Simulation summary

r2SCAN+rVV10 run on ZnSnAs2 in R3m, at 300 K finished: lattice thermal conductivity along the a axis = 18 W/m-K, b-direction phonon thermal conductivity k_ph = 18 W/m-K, κ_L along c = 10 W/m-K; vs expt.: ZnSnAs2 (chalcopyrite, I-42d): thermal conductivity = 15 W/(m K) (300 K)
dielectric-dependent PBE0 run on GaN/a-Be0.9Ga0.1O1.05 interface (remark: a learned potential made the glass) finished: calculated E_g,ins = 7.446 eV
HSE06 hybrid DFT run on Al4In3Sb7 in R3m finished: lowest ω_opt(Γ) (< 0 if imaginary) = 25.22 cm^-1
MACE-MPA-0 (machine-learned potential) run on Cr4TaTi in F-43m, under biaxial strain of +1% in the (110) plane finished: energy difference ΔE with respect to the unstrained lattice = 2.270 meV/atom, average in-plane stress (tensile positive) = 2.623 GPa
r2SCAN+rVV10 with HSE06 band edges run on zinc-blende MgSe, Co_{Mg} (remark: further charges may be stable) finished: free-to-bound emission linewidth at 300 K (electron capture in charge state +1) = 0.34 eV
r2SCAN + SOC run on C12H16N2O2S in P-1 finished: hole-band spin splitting = 0.00 meV, α (VB spin splitting) = 0.00 eV Å, magnitude of the conduction-band spin splitting = 0.00 meV, spin-splitting strength α in the conduction band = 0.00 eV Å
HSE06 hybrid DFT run on Ir2Fe in C2/m (remark: not the ground state) finished: net magnetic moment μ = 1.39 μ_B/atom
r2SCAN+rVV10 run on Pb3Se4 in C2 finished: volume per atom = 29.0 Å3/atom
r2SCAN + SOC run on PdNi9Co2 in P4/mmm finished: orbital moment of Co for c-axis magnetisation = 0.080 μB, Co orbital moment for magnetization along the a axis = 0.082 μB
r2SCAN+rVV10 run on PtSnTiSe6 in P312, at 8 gigapascals finished: volume strain ε_V = -14.86 %
r2SCAN meta-GGA run on VScGe in I4/mmm finished: max. atomic-sphere spin moment m_s = 1.81 μB, total energy of the lowest non-AM ordering minus that of the lowest AM ordering = -18 meV per magnetic atom
DFT-LDA run on Hf6NiBi2 in P-62m finished: volume per atom = 20.3 Å3/atom